monoclinic KSbS2 (space group C2/c)
functional: r2SCAN+rVV10
compression modulus: 22 GPa

orthorhombic CdGdCsTe3 (space group Cmcm), at 300 K
functional: r2SCAN+rVV10
median heat-carrier MFP: 15 nm
κ-weighted median phonon speed: 1.3 km/s
median τ of heat-carrying phonons: 12 ps